Sc₄HfIr₅ (P4/mmm) / DFT (r2SCAN) / average partial charge on scandium by Bader partitioning: 1.63 e / average partial charge on hafnium by Bader partitioning: 1.81 e / average partial charge on iridium by Bader partitioning: -1.67 e
SmPaGe₂O₈ (I4̄m2) / DFT (r2SCAN) / shortest Ge–O bond length: 1.75 Å / shortest Pa–O bond length: 2.26 Å / shortest Sm–O bond length: 2.32 Å
Sc2(CN2)3 (R-3c), Zn on Sc's site / r2SCAN with HSE06 band edges (remark: further charges may be stable) / zero-phonon line (ZPL) for electron capture at q = 0: 3.66 eV / relaxation energy for electron capture in charge state 0: 0.77 eV / average phonon energy ⟨ħω⟩ for electron trapping at a defect of charge 0: 62 meV / HR factor S, lower limit (e⁻ capture, charge state 0): 12.5 / classical energy barrier to non-radiative electron capture by the defect in charge state 0: 2.70 eV / E_em (radiative e⁻ capture, initial charge 0): 2.88 eV
FrMnFeF₆ (Imma) / r2SCAN+U / magnetic moment per atom: 0.00 Bohr magnetons per atom
Sc6CoGa5 (Cmmm) / r2SCAN with spin–orbit coupling / cobalt orbital moment m_orb for S ∥ c: 0.058 Bohr magnetons / μ_orb of Co (spins ∥ b): 0.058 Bohr magnetons
C₁₅H₁₂N₂O₃ (P2₁) / r2SCAN+rVV10 / convex hull distance ΔE_hull: 315 meV atom⁻¹ / energy of cohesion: 5.14 eV/atom / theoretical density: 1.40 g cm⁻³
Rh₆Zn₂B (Fm3̄m) / DFT (r2SCAN) / R at λ = 450 nm: 56 % / R at λ = 550 nm: 66 % / R at λ = 633 nm: 73 % / R at λ = 650 nm: 74 %
γ′-GaSe, two-dimensional structure, N = 2 layers / r2SCAN+D3(BJ) / energy of cleavage: 0.27 J/m^2
BaVN₂ (Cmce), T/K = 300 / DFT (r2SCAN) / median v_g of heat-carrying phonons along the κ_max direction: 2.2 km/s / median heat-carrier lifetime in the most thermally conductive direction: 5.1 ps
Pd₆Ga₂As (P6̄2m) / DFT (r2SCAN) / real dielectric function ε_1(633 nm): 3.9 / absorptive part ε_2 of the complex permittivity for 633 nm light: 29
SmOF (R-3m), S on F's site / r2SCAN with HSE06 band edges (remark: further charges may be stable) / emission linewidth at 300 K for electron capture by the 0 charge state: 0.66 eV
YGeF₇ (P2₁), free carriers (electrons) / HSE06 with spin–orbit coupling / (S²σ/τ)_max at T = 300 K: 3.5 ×10¹⁰ W/(m K² s) / (S²σ/τ)_max at T = 600 K: 8.9 ×10¹⁰ W/(m K² s) / (S²σ/τ)_max at T = 900 K: 14 ×10¹⁰ W/(m K² s)
In₅PAs₄ (R3m) / DFT-PBEsol (remark: without LO-TO splitting) / highest Γ-point phonon frequency: 308 cm^-1
LiYHf2N4 (Cmcm) / r2SCAN shifted to the HSE06 gap / theoretical offset of the absorption onset above the band gap: 0.87 eV / direct absorption edge (α = 10 μm⁻¹): 2.41 eV / direct-transition absorption coefficient α(589 nm): 4.6 per μm / ideal solar cell efficiency for a 0.5 μm thick absorber with direct absorption only: 13.1 %
La₂O₃ glass, Cl interstitial, site average / hybrid DFT (HSE06) (remark: this method failed its lab check; a learned potential made the glass) / acceptor ionization energy (0/-): 0.91 eV / (0/-) level's depth below the conduction band minimum: 3.86 eV
Rb3SmP2S8 (P21) / r2SCAN+rVV10 shifted to the HSE06 gap / refractive index n for 589 nm light polarised at 38° to the c axis: 2.12 / n (E ∥ b, λ = 589 nm): 2.16 / principal refractive index at 589 nm (38° from a): 2.20